ThCu4Zn in F-43m by LDA => conventional cell volume (24 atoms) 349.9 Å³
Sc8Fe2Rh in C2/m by r2SCAN => unit cell volume (Z = 2) 451.9 Å³
InLu2O6Sn3 in C2/m, no. 12 by N12 => volume of the unit cell (24 atoms) 389.8 Å³, volume per atom 16.24 Å³
BaSrCd2Zn2 in P-3m1 by PBEsol => cell volume V 167.4 Å³, number of atoms in the cell 6, volume per atom 27.91 Å³
N2TaTiZr2 in Amm2, no. 38 by r2SCAN => unit cell volume (Z = 2) 173.3 Å³, volume per atom 14.44 Å³
face-centered cubic elemental barium by r2SCAN => unit-cell volume (4 atoms) 266.3 Å³
hanawaltite (Cl2Hg7O3) by CHGNet 0.3.0 (machine-learned potential) => cell volume (Z = 4) 1222 Å³
CoSi4Tc3Th2 in Ccce, no. 68 by r2SCAN => cell volume V (Z = 4) 689.2 Å³